At the r2SCAN+U level, RbCoTeO6 (space group P312) shows a per-atom electron population of the occupied Te(5p) states of 1.2, a centre of gravity of the occupied Te 5p states with respect to the top of the valence band of -4.86 eV, a per-atom electron population of the occupied O(2p) states of 4.9 and a centre of gravity of the occupied O 2p states with respect to the top of the valence band of -2.23 eV. At the r2SCAN level, La<sub>4</sub>Ru<sub>2</sub>In<sub>5</sub> (space group P2/m) shows a per-atom electron population of the occupied In(5s) states of 1.2, an indium 5s band centre (filled states only, Fermi level at zero) of -5.32 eV, a per-atom electron population of the occupied In(5p) states of 1.9 and an indium 5p band centre (filled states only, Fermi level at zero) of -2.07 eV.